Calculated properties

According to r2SCAN+rVV10, C4H2Cl2N2S (space group P21/c) has a nearest neighbours (C–H) of 1.08 Å, a nearest neighbours (C–N) of 1.27 Å, a nearest neighbours (C–C) of 1.35 Å, a nearest neighbours (N–S) of 1.64 Å and a nearest neighbours (C–Cl) of 1.74 Å.
At the DFT (r2SCAN) level, a (1 1 0)-oriented surface of cubic AlHfFe2 (space group Fm-3m) shows a surface energy of 1.99 J/m2.
According to r2SCAN+rVV10 with HSE06 band edges, a La2O2S(0001)/BaSnO3(100) stack has a valence offset (film less substrate) of 1.08 eV and a conduction offset (film less substrate) of 2.58 eV.
At the r2SCAN+U level, ferroelectric NaNO2 (no spin) shows a shear modulus of 13 GPa and a Young's modulus of 34.1 GPa.
At the DFT (PBEsol) level, a (1 1 2)-oriented surface of tetragonal BiTi3 (space group I4/mmm) shows a surface energy of 1.20 J/m2.
At the r2SCAN+U+rVV10 level, trigonal AcMnKCl6 (space group P-31c) shows an energy above hull of 103 meV/atom, a density of 3.19 g/cm³ and a formation energy with spin-orbit coupling of -2.241 eV/atom.
According to r2SCAN+U, Ag3PuCl2F6 (space group C2/m) has a sizes of spin moments (with spin-orbit coupling, Pu) of 2.64 μB and a net spin moment (with spin-orbit coupling) of 2.85 μB per formula unit.
According to DFT (r2SCAN), Ca2SF2 (space group P-3m1) (remark: without LO-TO splitting) has a highest zone-center phonon of 331 cm-1.
At the r2SCAN+rVV10 level, melt-quenched amorphous Si26.5Al13.6O32.9N27 (remark: a learned potential made the glass) shows an electronic dielectric constant of 3.21 and a static dielectric constant of 7.60.
According to DFT (r2SCAN), trigonal NiRbIO6 (space group P312) has a mean Bader basin volume (Rb) of 26.8 Å³, a mean Bader basin volume (Ni) of 6.7 Å³, a mean Bader basin volume (I) of 8.7 Å³ and a mean Bader basin volume (O) of 14.6 Å³.
At the r2SCAN with HSE06 band edges level, Ba on Rb's site in RbH2PO3 (space group P21/c) (site 4e at 0.05 0.02 0.23, in equilibrium with the phases into which the crystal would decompose) shows a formation energy with Fermi level in mid gap of 0.74 eV.
According to r2SCAN+rVV10, triclinic Nb2Te9 (space group P-1) has an elastic constant (C45) of 0.5 GPa, an elastic constant (C46) of 1.6 GPa and an elastic constant (C56) of 5.4 GPa.